DFT results

DFT-r2SCAN predicts that Cs₂MnH₆ (P6₃mc, no. 186) has a net magnetic moment μ of 0.33 μ_B/atom.
DFT-r2SCAN gives HfCuAu (P4/mmm, no. 123) a net magnetic moment μ of 0.00 μ_B/atom.
DFT-r2SCAN gives PtGe₃ (Pm3̄m, no. 221) a net magnetic moment μ of 0.00 μ_B/atom.
DFT-r2SCAN gives Hf₂IrAl₃ (P2₁/m, no. 11) a net magnetic moment μ of 0.00 μ_B/atom.
DFT-PBEsol gives Ba₂ZnO₃ (C2/c, no. 15) a net magnetic moment μ of 0.00 μ_B/atom.
LDA (VWN) predicts that ordered CrZr₀.₅Ti₀.₅N₂ (C2/m, no. 12) (moments aligned in the same direction) has a net magnetic moment μ of 0.50 μ_B/atom.
DFT-r2SCAN predicts that ScGa3O6 (R3) has a net magnetic moment μ of 0.00 μ_B/atom.
r2SCAN+rVV10 gives ordered Hg₀.₆Cd₀.₄Te (R3m, no. 160) a net magnetic moment μ of 0.00 μ_B/atom.